Computed values

crystal  symmetry  functional  result
RuNi3Al4  P4/mmm, No. 123  r2SCAN+rVV10  conventional cell volume (Z = 1) 96.86 Å³; volume per atom 12.11 Å³
SrCdOTe  P63mc  r2SCAN meta-GGA  volume of the unit cell (Z = 2) 207.7 Å³; volume per atom 25.96 Å³
WMoCrC3  P-6, No. 174  DFT (PBEsol)  volume of the conventional unit cell 57.32 Å³; number of atoms in the cell 6
AgNi3O2F6  P-3m1  r2SCAN+U  volume of the unit cell (Z = 1) 149.6 Å³
InAlGa3BP6  Cm  GFN1-xTB (tight binding)  cell volume (Z = 2) 503.0 Å³
TlI  Cmcm  r2SCAN+rVV10  cell volume (8 atoms) 305.6 Å³; volume per atom 38.20 Å³
HfNbGaC  P-6m2, No. 187  TM  unit-cell volume (8 atoms) 119.7 Å³
LaCo2In9  P6/mmm, No. 191  r2SCAN meta-GGA  unit cell volume (Z = 1) 272.4 Å³